{"formula": "Mg6ZnIn5", "sg": "P2/m", "xc": "DFT (r2SCAN)", "stiffness coefficient c46 [GPa]": -5.8}
{"formula": "MnCo2Ni8", "sg": "C2/m", "xc": "DFT (r2SCAN)", "stiffness coefficient c11 [GPa]": 362, "stiffness coefficient c12 [GPa]": 164, "stiffness coefficient c13 [GPa]": 96.7, "stiffness coefficient c22 [GPa]": 272, "stiffness coefficient c23 [GPa]": 171, "stiffness coefficient c33 [GPa]": 360}
{"formula": "La4CBiSb", "sg": "Cmcm", "xc": "r²SCAN+rVV10", "stiffness coefficient c44 [GPa]": 15.2, "stiffness coefficient c55 [GPa]": 40.1, "stiffness coefficient c66 [GPa]": 16.9}
{"formula": "LaCoC2", "sg": "P4_1", "xc": "DFT (r2SCAN)", "stiffness coefficient c16 [GPa]": 1.1}
{"formula": "LaCu3Zn", "sg": "I4mm", "xc": "DFT (r2SCAN)", "stiffness coefficient c11 [GPa]": 106, "stiffness coefficient c12 [GPa]": 80.0, "stiffness coefficient c13 [GPa]": 75.6, "stiffness coefficient c33 [GPa]": 115, "stiffness coefficient c44 [GPa]": 12.0, "stiffness coefficient c66 [GPa]": 0.1}
{"formula": "BeSeO3·H2O", "sg": "P212121", "xc": "DFT (r2SCAN)", "stiffness coefficient c44 [GPa]": 37.5, "stiffness coefficient c55 [GPa]": 40.3, "stiffness coefficient c66 [GPa]": 22.6}
{"formula": "C4H12Cl4Se2Te", "sg": "P2_1/c", "xc": "r²SCAN+rVV10", "stiffness coefficient c44 [GPa]": 8.2, "stiffness coefficient c55 [GPa]": 3.3, "stiffness coefficient c66 [GPa]": 9.8, "stiffness coefficient c15 [GPa]": 0.9, "stiffness coefficient c25 [GPa]": 1.6, "stiffness coefficient c35 [GPa]": 2.4}
{"formula": "UB2O6", "sg": "C2/c", "xc": "r²SCAN+rVV10", "stiffness coefficient c46 [GPa]": -1.0}
{"formula": "LaZnFeSnO6", "sg": "Pc", "xc": "r²SCAN+U", "stiffness coefficient c44 [GPa]": 59.3, "stiffness coefficient c55 [GPa]": 79.5, "stiffness coefficient c66 [GPa]": 60.8, "stiffness coefficient c15 [GPa]": -5.2, "stiffness coefficient c25 [GPa]": -4.5, "stiffness coefficient c35 [GPa]": 6.2}
{"formula": "SmRu2CP", "sg": "Cmcm", "xc": "DFT (r2SCAN)", "stiffness coefficient c44 [GPa]": 64.0, "stiffness coefficient c55 [GPa]": 99.8, "stiffness coefficient c66 [GPa]": 84.9}
{"formula": "Y4PtBi", "sg": "P2_1/m", "xc": "DFT (r2SCAN)", "stiffness coefficient c46 [GPa]": -5.3}
{"formula": "TaPt3", "sg": "P21/m", "xc": "DFT (r2SCAN)", "stiffness coefficient c46 [GPa]": -11.8}
{"formula": "ScPdAl2", "sg": "Cmcm", "xc": "DFT (r2SCAN)", "stiffness coefficient c11 [GPa]": 198, "stiffness coefficient c12 [GPa]": 72.4, "stiffness coefficient c13 [GPa]": 97.0, "stiffness coefficient c22 [GPa]": 190, "stiffness coefficient c23 [GPa]": 72.1, "stiffness coefficient c33 [GPa]": 155}
{"formula": "CuTe2I", "sg": "P2_1/c", "xc": "r²SCAN+rVV10", "stiffness coefficient c44 [GPa]": 11.6, "stiffness coefficient c55 [GPa]": 9.0, "stiffness coefficient c66 [GPa]": 25.6, "stiffness coefficient c15 [GPa]": -0.5, "stiffness coefficient c25 [GPa]": 1.1, "stiffness coefficient c35 [GPa]": -0.4}
{"formula": "RuIrZn6", "sg": "Pmm2", "xc": "DFT (r2SCAN)", "remark": "elastically unstable", "stiffness coefficient c44 [GPa]": -12.7, "stiffness coefficient c55 [GPa]": 65.9, "stiffness coefficient c66 [GPa]": 45.4}
{"formula": "Ba2TiSe5", "sg": "P2_1/c", "xc": "r²SCAN+rVV10", "stiffness coefficient c46 [GPa]": -0.6}
{"formula": "ScCu4Au", "sg": "F-43m", "xc": "DFT (r2SCAN)", "stiffness coefficient c11 [GPa]": 215, "stiffness coefficient c12 [GPa]": 111, "stiffness coefficient c44 [GPa]": 56.7}
{"formula": "double perovskite Sr2CaUO6", "xc": "DFT (r2SCAN)", "stiffness coefficient c44 [GPa]": 59.0, "stiffness coefficient c55 [GPa]": 50.9, "stiffness coefficient c66 [GPa]": 47.6, "stiffness coefficient c15 [GPa]": -2.1, "stiffness coefficient c25 [GPa]": -5.6, "stiffness coefficient c35 [GPa]": 9.5}
{"formula": "Ba3(BO3)P", "sg": "P6_3/mmc", "xc": "DFT (r2SCAN)", "stiffness coefficient c11 [GPa]": 116, "stiffness coefficient c12 [GPa]": 38.4, "stiffness coefficient c13 [GPa]": 26.3, "stiffness coefficient c33 [GPa]": 59.0, "stiffness coefficient c44 [GPa]": 24.8}
{"formula": "La2Ni2Zn3Al", "sg": "Cm", "xc": "DFT (r2SCAN)", "stiffness coefficient c44 [GPa]": 67.1, "stiffness coefficient c55 [GPa]": 37.2, "stiffness coefficient c66 [GPa]": 25.0, "stiffness coefficient c15 [GPa]": -1.0, "stiffness coefficient c25 [GPa]": -0.8, "stiffness coefficient c35 [GPa]": -2.6}
{"formula": "Hf4MnRh3", "sg": "P4/mmm", "xc": "DFT (r2SCAN)", "stiffness coefficient c11 [GPa]": 260, "stiffness coefficient c12 [GPa]": 165, "stiffness coefficient c13 [GPa]": 131, "stiffness coefficient c33 [GPa]": 308, "stiffness coefficient c44 [GPa]": 60.7, "stiffness coefficient c66 [GPa]": 67.8}
{"formula": "La5IrIn2", "sg": "Pbam", "xc": "DFT (r2SCAN)", "stiffness coefficient c11 [GPa]": 43.8, "stiffness coefficient c12 [GPa]": 38.8, "stiffness coefficient c13 [GPa]": 38.8, "stiffness coefficient c22 [GPa]": 64.9, "stiffness coefficient c23 [GPa]": 38.9, "stiffness coefficient c33 [GPa]": 78.2}
{"formula": "SnNb3O6", "sg": "P6_3/mcm", "xc": "DFT (r2SCAN)", "stiffness coefficient c11 [GPa]": 340, "stiffness coefficient c12 [GPa]": 101, "stiffness coefficient c13 [GPa]": 27.7, "stiffness coefficient c33 [GPa]": 189, "stiffness coefficient c44 [GPa]": 18.6}
{"formula": "Mg3MnSe4", "sg": "Pmn2_1", "xc": "r²SCAN+rVV10", "stiffness coefficient c44 [GPa]": 14.4, "stiffness coefficient c55 [GPa]": 14.5, "stiffness coefficient c66 [GPa]": 15.4}
{"formula": "TiMn2Al5", "sg": "I4/mmm", "xc": "DFT (r2SCAN)", "stiffness coefficient c11 [GPa]": 221, "stiffness coefficient c12 [GPa]": 57.0, "stiffness coefficient c13 [GPa]": 60.9, "stiffness coefficient c33 [GPa]": 210, "stiffness coefficient c44 [GPa]": 107, "stiffness coefficient c66 [GPa]": 110}
{"formula": "FeSn(BO3)2", "sg": "P-1", "xc": "r²SCAN+U", "stiffness coefficient c24 [GPa]": 21.6, "stiffness coefficient c25 [GPa]": -13.0, "stiffness coefficient c26 [GPa]": 9.3, "stiffness coefficient c34 [GPa]": -3.3, "stiffness coefficient c35 [GPa]": -3.2, "stiffness coefficient c36 [GPa]": 2.5}
{"formula": "LiB2N2H11", "sg": "P2_1/c", "xc": "r²SCAN+rVV10", "stiffness coefficient c44 [GPa]": 5.8, "stiffness coefficient c55 [GPa]": 8.0, "stiffness coefficient c66 [GPa]": 5.7, "stiffness coefficient c15 [GPa]": -1.6, "stiffness coefficient c25 [GPa]": -1.4, "stiffness coefficient c35 [GPa]": -4.0}
{"formula": "AgCoF6", "sg": "P-1", "xc": "r²SCAN+U+rVV10", "stiffness coefficient c45 [GPa]": -1.3, "stiffness coefficient c46 [GPa]": 9.2, "stiffness coefficient c56 [GPa]": 18.6}
{"formula": "Ca3Zn4", "sg": "Immm", "xc": "DFT (r2SCAN)", "stiffness coefficient c11 [GPa]": 37.6, "stiffness coefficient c12 [GPa]": 34.6, "stiffness coefficient c13 [GPa]": 27.5, "stiffness coefficient c22 [GPa]": 56.4, "stiffness coefficient c23 [GPa]": 40.7, "stiffness coefficient c33 [GPa]": 51.7}
{"formula": "YNiGaAl3", "sg": "Cmcm", "xc": "DFT (r2SCAN)", "stiffness coefficient c44 [GPa]": 53.4, "stiffness coefficient c55 [GPa]": 86.1, "stiffness coefficient c66 [GPa]": 69.1}
{"formula": "Au3Al", "sg": "Immm", "xc": "DFT (r2SCAN)", "stiffness coefficient c44 [GPa]": 21.6, "stiffness coefficient c55 [GPa]": 44.3, "stiffness coefficient c66 [GPa]": 59.3}
{"formula": "BaAg3", "sg": "R-3m", "xc": "DFT (r2SCAN)", "stiffness coefficient c11 [GPa]": 85.4, "stiffness coefficient c12 [GPa]": 40.5, "stiffness coefficient c13 [GPa]": 21.3, "stiffness coefficient c33 [GPa]": 57.7, "stiffness coefficient c44 [GPa]": 13.7, "stiffness coefficient c14 [GPa]": 7.4}